First-principles data

When SrMn2Bi2 (P-3m1) is calculated with GGA-PBEsol (remark: not the ground state), the unit cell volume (Z = 1) is 142.2 Å³ and the volume per atom is 28.44 Å³. When MgBi₂CrO₆ (magnesium bismuth chromium oxide) (R3) is calculated with PBE+U, the unit cell volume (hexagonal axes) is 381.3 Å³, the number of atoms in the cell is 30 and the volume per atom is 12.71 Å³. When thenardite (Na2SO4) (Fddd) is calculated with GGA-PBE, the unit cell volume is 739.2 Å³, the number of formula units Z is 8 and the volume per atom is 13.20 Å³. When Fe₂Co₃NiPd₂ intermetallic (P-1) is calculated with GGA-PBEsol, the unit cell volume (Z = 1) is 94.62 Å³ and the volume per atom is 11.83 Å³. When TlScSnS₃ (thallium scandium tin sulfide) (P3m1) is calculated with r²SCAN, the unit cell volume (6 atoms) is 146.6 Å³. We ran SCAN on CsCl-type RhIn (Pm-3m) and found that its unit cell volume is 32.71 Å³ and its number of atoms in the cell is 2. We ran r²SCAN+SOC on MgAt₂ (I-42d) and found that its unit cell volume is 553.3 Å³, its number of formula units Z is 4 and its volume per atom is 46.11 Å³. When Lu (Fm-3m) is calculated with GGA-PBE, the unit cell volume (4 atoms) is 115.2 Å³. When NiGe (nickel germanide) (Pm-3m) is calculated with SevenNet-l3i5 (machine-learned potential), the unit cell volume (2 atoms) is 25.78 Å³. We ran GGA-PBEsol on Co₂Pd₁₄S₇ (cobalt palladium sulfide) (Fmm2) and found that its unit cell volume (Z = 4) is 1364 Å³ and its volume per atom is 14.83 Å³. When Sb (P-3m1) is calculated with r²SCAN+D4, the unit cell volume (2 atoms) is 69.70 Å³ and the volume per atom is 34.85 Å³. We ran r²SCAN on Li2Cu2PuSe4 (C2/m) and found that its unit cell volume (18 atoms) is 374.2 Å³. We ran GGA-PBEsol on Mn3FeB3C (Pm) and found that its unit cell volume is 62.67 Å³ and its number of formula units Z is 1. We ran GGA-PBEsol on ZrNF (F-43m) and found that its unit cell volume (12 atoms) is 136.9 Å³ and its volume per atom is 11.40 Å³. When C6H4ClP3 (P-1) is calculated with rVV10, the unit cell volume is 397.8 Å³, the number of formula units Z is 2 and the volume per atom is 14.21 Å³. When AgAuBr₄ (silver gold bromide) (C2/m) is calculated with rev-vdW-DF2, the unit cell volume (Z = 2) is 362.0 Å³. When TaSe₂ (tantalum selenide) (P6₃/mmc) is calculated with PBE+D3(BJ), the unit cell volume is 125.0 Å³ and the number of atoms in the cell is 6. We ran rVV10 on Mg₂Ga₂S₂Se₃ (P-3m1) and found that its unit cell volume is 206.4 Å³ and its number of formula units Z is 1. When Hf₄Pt₃NiGe₄ (hafnium platinum nickel germanide) (R3m) is calculated with r²SCAN, the unit cell volume (hexagonal axes) is 666.1 Å³ and the number of formula units Z is 3. We ran GGA-PBEsol on Ni₂CuAl₅ intermetallic (P2) and found that its unit cell volume is 105.5 Å³ and its number of atoms in the cell is 8. We ran r²SCAN on Ga₃AlO₆ (gallium aluminum oxide) (P2₁/m) and found that its unit cell volume (20 atoms) is 203.4 Å³ and its volume per atom is 10.17 Å³. We ran r²SCAN+D3(BJ)-ATM on MgSc2HfO6 (R-3) and found that its unit cell volume (hexagonal axes) is 358.8 Å³, its number of atoms in the cell is 30 and its volume per atom is 11.96 Å³. We ran PBE+U on Ni₄O₅ (nickel oxide) (C2/m) and found that its unit cell volume is 378.0 Å³, its number of formula units Z is 4 and its volume per atom is 10.50 Å³. When Ti5MoN6 (C2/m) is calculated with r²SCAN, the unit cell volume is 230.8 Å³ and the number of formula units Z is 2.